Q: What does VASP (PBEsol, Makov-Payne) give for threefold-coordinated oxygen vacancy adjacent to Y in 4 nm HfO₂ on 3.3 nm SiO₂?
A: The Eb is 0.765 eV, the memory window width is 3.81 V, the log10 retention time (s) is 6.53 and the log₁₀ of the erasing time in s is -1.68.